Compound, Symmetry, Case, Functional, Remark, Result
CaSn₂F₆, P1̄, "Sn_Ca, in the growth that favours it most", r2SCAN+rVV10 with HSE06 band edges, further charges may be stable, formation energy E_f of the defect with charge 0 for a Fermi level at the top of the valence band 0.42 eV
AgInSbSe₄, Imma, at 300 K, r2SCAN+rVV10, "metallic, and in good metals electrons carry most of the heat; the lattice part leaves out scattering by electrons, so may be too high", lattice thermal conductivity κL of an individual 100 nm crystallite along the a axis 0.69 W m-1 K-1; κL ∥ b (within one 100 nm grain) 0.80 W m-1 K-1; lattice thermal conductivity along the c axis within a single 100 nm grain 0.71 W m-1 K-1